When SiC:H glass (36 at.% Si, 29 at.% C and 35 at.% H, ρ = 2.078 g/cm³) is calculated with r2SCAN+rVV10 (remark: a learned potential made the glass), the pressure is -2.4 GPa.
We ran r²SCAN on Rb4KHg3F12 (Im-3m) and found that its plasma frequency is 1.23 eV, its rms Fermi velocity is 1.93 ×10⁵ m/s, its resistivity times mean free path is 67.6 ×10⁻¹⁶ Ω m² and its spin polarisation of current is -100 %.
We ran rVV10 on a 2D slab of HfTiSnS6 (R3) (1 layer) and found that its cleavage energy is 0.4 J/m².
When a neutral vacancy on the P sublattice (V_P) in Ba3BPS7 (Pnma) (P-rich) is calculated with r2SCAN+rVV10, the formation energy is 3.7 eV.
We ran r2SCAN+U on VO2 (Pca2_1) and found that its bulk over shear modulus is 2.25, its longitudinal sound speed is 8.90 km/s, its transverse sound speed is 4.70 km/s, its mean sound speed is 5.26 km/s, its Debye temperature is 732 K and its minimum lattice thermal conductivity is 2.2 W/(m K). As measured, VO2 (phase not stated) has a Debye temperature of 750 K (150 to 300 K, calorimetric, heat capacity).
We ran r²SCAN on EuNpO3 (Pnma) and found that its site moments (Eu) is 6.61 μB and its site moments (Np) is 2.73 μB.
We ran r2SCAN+D3(BJ) on a 2D slab of HfTiV2Se8 (C2/m) (1 layer) and found that its density of states within about 0.2 eV of the Fermi level is 0.274 states/eV per atom, its spin polarisation near the Fermi level is 63.74 % and its largest spin moment on one atom is 1.409 μB.
When CdZnTeSe (R3m) is calculated with HSE, the calculated band gap is 0.8 eV.